Computed values

With r2SCAN, we obtain for Rb3ScF6 (rubidium hexafluoroscandate) (P2_1/c, no. 14) a ρ_calc of 3.57 g/cc and an energy of cohesion of 4.70 eV atom⁻¹.

Calculations on CsSnF3 (R3c) with HSE06 yield a computed energy gap of 4.82 eV.

With r2SCAN+rVV10, we obtain for CdTe (cadmium(II) telluride) (P6_422, no. 181) a ρ_calc of 6.47 g/cc, a decomposition energy (negative if stable) of 72 meV per atom and an energy of cohesion of 2.36 eV atom⁻¹. Experimentally, CdTe (F-43m) has a density of 5.85 g/cm³ (300 K). Experimentally, CdTe (β, F-43m) has a cohesive energy of 2.08 eV per atom (298 K).

With HSE06, we obtain for LuCu2ScS4 (Pc) a computed minimum direct energy gap of 2.29 eV.

Calculations on CuAu-ordered InGaSb2 with LDA yield a ΔEf of -0.11 eV atom⁻¹.

With r2SCAN+U, we obtain for V3Tc2F15 (R32, no. 155) a computed energy gap of 0.00 eV.

Calculations on zincblende boron monophosphide (F-43m, no. 216) (uniaxially strained by +1% along [111]) with PBEsol yield a lattice constant a of 4.533 Å, a ρ_calc of 2.980 g/cc, an average nearest-neighbor distance ⟨dNN⟩ of 1.960 Å, a min. P–1NN distance of 1.960 Å, a maximum distance from P to its first-shell neighbors of 1.972 Å and a ⟨ε⊥⟩ of -0.092 %. When unstrained BP (F-43m) is measured, a = 4.538 Å and the density is 2.9 g/cm³.

Calculations on Ta2MoCN2 (Amm2, no. 38) with PBEsol yield a wavenumber of the lowest-lying optical phonon at the Brillouin zone centre (negative if imaginary) of 181.6 cm-1, a total EPC strength λ of 0.195 and an electron mean free path (EMFP) at 300 K of 16.74 nm.

Calculations on AgMo3 (P4/mmm, no. 123) with EAM (force field) (remark: doubtful: it relaxed to a cell whose proportions differ from the given one's by over 8%) yield a wavenumber of the lowest-lying optical phonon at the Brillouin zone centre (negative if imaginary) of 137.0 cm-1.

With r2SCAN+D4, we obtain for SbNTeO7 (P1, no. 1) a ΔEf of -0.89 eV atom⁻¹.

With r2SCAN, we obtain for hcp zinc metal (P = 8 GPa) a wavenumber of the lowest-lying optical phonon at the Brillouin zone centre (negative if imaginary) of 87.29 cm-1.

Calculations on Cs2SrSn4 (R3m) with PBE yield a ΔEf of -0.35 eV atom⁻¹.